First-principles data

formula  symmetry  system  functional  averaged surface energy E_surf [J m⁻²]  average isotropic surface stress (positive = tensile) [N/m]
(112)-oriented Ga7AuSr2 surface  P4mm, no. 99  AuGa-terminated, with Sr2Ga4 beneath and, on the other side, terminated by 2 Ga, with Sr2Ga4 beneath  r2SCAN meta-GGA  0.78  1.4